CdAlSbTe (No. 160), holes | r2SCAN + spin-orbit coupling | maximum S²σ/τ at 300 K 4.9 ×10¹⁰ W/(m K² s) | maximum S²σ/τ at 600 K 16 ×10¹⁰ W/(m K² s) | maximum S²σ/τ at 900 K 30 ×10¹⁰ W/(m K² s)
ZnScGaO₄ (No. 74) | r²SCAN | mean Zn Bader volume 11.1 Å^3 | mean Sc Bader volume 8.0 Å^3 | mean Ga Bader volume 7.1 Å^3 | mean O Bader volume 12.9 Å^3
YRu₄Sn₆ (No. 121) | r²SCAN | plasma energy ħω_p 1.5 eV | rms Fermi velocity 0.17 ×10⁶ m/s | total density of states at EF (spin up + spin down) 0.65 per eV per atom | electron–phonon coupling constant λ 0.47 | transport electron-phonon coupling constant 0.49 | energy below which phonons contribute 50% of the transport coupling constant λtr 13 meV
KSb (P21/c) | r2SCAN+rVV10 | nearest-neighbour spacing d(Sb–Sb) 2.85 Å | nearest-neighbour bond length d(K–Sb) 3.51 Å
HfRh₂Cu (No. 225) | r²SCAN | ΔHf -0.64 eV/atom
interface between Ag and a-Al₂O₃ | r2SCAN with HSE06 band edges (remark: a learned potential made the glass; doubtful) | hole Schottky barrier 4.26 eV
RbWO₂F₃ (No. 74) | r²SCAN | ΔE_hull 12 meV/atom | E_coh 5.22 eV/atom | mass density 4.98 g/cm³ | formation energy per atom including spin-orbit coupling -2.780 eV/atom
Y3Mg8 (R-3m) | r²SCAN | interband ε2 at 3 eV 11 | interband ε2 at 5 eV 4.1
Ta₃VSe₈ (No. 166) | r2SCAN+rVV10 | E_exf per unit area 21.2 meV/Å² | exfoliation energy per atom 75 meV/atom | exfoliation energy from a more stable stacking 22.9 meV/Å² | Fermi-level DOS of the isolated layer 0.33 per eV per atom | monolayer work function 5.12 eV
HgSn₄Se₈ (No. 166) | r2SCAN+rVV10 | calculated fundamental gap including spin–orbit effects 0.00 eV
Ni₂SiO₆ (No. 162) | r²SCAN | rigidity modulus 171 GPa | E-modulus 428 GPa
Ti₁₄TaNb (No. 38) | r²SCAN | size of the spin moment per tantalum atom with spin-orbit interaction included 0.17 Bohr magnetons | size of the spin moment per niobium atom with spin-orbit interaction included 0.20 Bohr magnetons
AgTe₂ (No. 205) | r2SCAN+rVV10 | interband ε2 at 0.5 eV 39 | interband ε2 at 0.75 eV 21 | interband ε2 at 1 eV 10 | interband ε2 at 1.25 eV 7.8 | interband ε2 at 1.5 eV 6.2 | interband ε2 at 2 eV 11
InSb₂Se (No. 12) | HSE06 + spin-orbit coupling | electrical conductivity per relaxation time σ/τ of the undoped material at 300 K 0.072 ×10¹⁸ per Ω m s | electrical conductivity per relaxation time σ/τ of the undoped material at 600 K 0.89 ×10¹⁸ per Ω m s | electrical conductivity per relaxation time σ/τ of the undoped material at 900 K 2.8 ×10¹⁸ per Ω m s
C6Cl8O4 (P-1), at 3 GPa | r2SCAN+D4 | average volume per atom 15.8 Å^3/atom
Mg₂In₆Sn (No. 2) | r²SCAN | nearest-neighbour bond length d(Mg–Sn) 3.03 Å | nearest-neighbour spacing d(In–In) 3.05 Å
InSbTe₂ (No. 12) | r²SCAN | calculated minimum direct band gap 0.548 eV
TaMnPt₂ (No. 123) | r²SCAN | ηQ(Ta) 0.00 | electric field gradient Vzz at Mn 2.14 ×10²¹ V/m² | ηQ(Mn) 0.00
BaGa₂ (No. 74) | r²SCAN | average volume per atom 25.8 Å^3/atom
AlMoO₃ (No. 11) | r2SCAN+U | heat capacity per unit mass at constant volume and 298 K 0.511 kJ/(kg K)
U₂Fe₂C₃ (No. 12) | r²SCAN | maximum local moment m_max 2.08 Bohr magnetons | magnetization 0.00 T | magnitude of the spin polarization at the Fermi level 0.00 % | energy by which FM order is favored over the best competing order -58 meV per magnetic atom
Y5Pd2Bi (I4/mcm) | r²SCAN | magnetic moment 0.00 μ_B/atom
YbNi₂P₂ (No. 139) | r²SCAN | mean Yb Bader volume 13.9 Å^3 | mean Ni Bader volume 11.3 Å^3 | mean P Bader volume 16.0 Å^3
HgCd₂S₂Se (No. 160) | PET-OMAD-S (machine-learned potential) | ΔHf -0.47 eV/atom